Computed values

According to DFT (r2SCAN), Dion–Jacobson RbSr2Nb3O10 has a magnetic moment per formula unit of 0.00 μB.

According to DFT (r2SCAN), rhombohedral Ba24Bi15TaO64 [No. 160] has a net moment of 0.00 μB/formula unit.